Compound, Space group, Method, Remark, Result
Hf2ZrVN4, "P-6m2, no. 187", r²SCAN, -, unit-cell volume 87.97 Å³; number of atoms in the cell 8; volume per atom 11.00 Å³
CuI, "Pa-3, no. 205", r2SCAN+rVV10, -, cell volume (16 atoms) 393.6 Å³
TiVCN, "P3m1, no. 156", WC, -, unit-cell volume 36.74 Å³; number of formula units Z 1
PbMgSnSe3, "C2, no. 5", GGA-PBEsol, doubtful: it relaxed to a cell whose proportions differ from the given one's by over 8%, unit-cell volume (12 atoms) 302.6 Å³
TaIrRhAl, "R3m, no. 160", N12, -, "unit cell volume (hexagonal axes, Z = 3) 178.1 Å³"
Cu2ZnGeS3Te, "Cm, no. 8", GGA-PBEsol, -, volume of the conventional unit cell 320.3 Å³; number of atoms in the cell 16
InGaSe2, P4/mmm, GGA-PBEsol, -, unit-cell volume 89.49 Å³; number of formula units Z 1
TiMoS2Te2, "P3m1, no. 156", HSE06+D3(BJ), -, volume of the conventional unit cell 123.0 Å³; number of atoms in the cell 6